Simulation summary

Formula, Space group, System, Theory, Remark, Result
Mg3Cd3Se5Te, P3m1, -, vdW-DF2, -, E_f -1.0 eV atom⁻¹
scandium telluride Sc₂Te₃, C2/m, n-type conduction, r2SCAN+SOC, "The undoped crystal's own electrons and holes change the coefficient by 10 μV/K or more up to 10²⁰ per cm³ at 300 K, up to 10²⁰ at 600 K and up to 10²⁰ at 900 K, and the second set's often at heavier doping and lower temperature too. Those values hang on the overlap, and on giving electrons and holes the same relaxation time. r2SCAN can close a real gap. HSE06 gives these bands a gap of 0.22 eV", 900 K Seebeck coefficient when doped to 1e+18 carriers per cubic centimeter -15 μV/K; 900 K Seebeck coefficient when doped to 1e+19 carriers per cubic centimeter -23 μV/K; 900 K Seebeck coefficient when doped to 1e+20 carriers per cubic centimeter -92 μV/K; 900 K Seebeck coefficient when doped to 1e+21 carriers per cubic centimeter -89 μV/K
Ge₂HLa₂Sc₂, I4/mmm, -, DFT (r2SCAN), -, "5d orbital population per La atom (occupied states) 2.1; lanthanum 5d band centre (filled states only, Fermi level at zero) -1.85 eV; 4f orbital population per La atom (occupied states) 0.1; lanthanum 4f band centre (filled states only, Fermi level at zero) -1.46 eV; 3d orbital population per Sc atom (occupied states) 1.8; scandium 3d band centre (filled states only, Fermi level at zero) -1.86 eV"
intermetallic Nb₄CrMn₃, P4/mmm, -, DFT-PBEsol, -, density ρ 8.740 g/cm^3; mean NN distance 2.623 angstrom; a 3.034 angstrom; cell length c 12.15 angstrom; ⟨d⟩ from the Nb site to its 8 NNs 2.628 angstrom
C₁₁H₁₂ClNO₄, P-1, -, r2SCAN+rVV10, -, hole band mass in a direction inclined at 11° to [100] 8.9 m0; mh* at 18° from [01−1] 31 m0
cadmium manganese platinum oxide CdMnPtO₆, P-31c, -, DFT (r2SCAN), -, average volume per atom 12 Å^3/atom
Ge₃I₅La₆, C2/m, -, r2SCAN+rVV10, -, elastic constant C11 89.4 GPa; elastic constant C12 11.4 GPa; elastic constant C13 10.3 GPa; elastic constant C22 68.2 GPa; elastic constant C23 25.0 GPa; elastic constant C33 44.8 GPa
C₁₄H₃₂N₂O₈P₂, P-1, -, r2SCAN+rVV10, -, elastic constant C24 0.0 GPa; elastic constant C25 0.7 GPa; elastic constant C26 3.4 GPa; elastic constant C34 1.3 GPa; elastic constant C35 1.5 GPa; elastic constant C36 -0.4 GPa